Computed values

[r2SCAN+rVV10] AgNpBr6 (C2/m): E_above_hull = 1 meV atom⁻¹, cohesive energy Ec = 3.24 eV per atom, density ρ = 5.44 g cm⁻³, E_form (SOC) = -1.115 eV per atom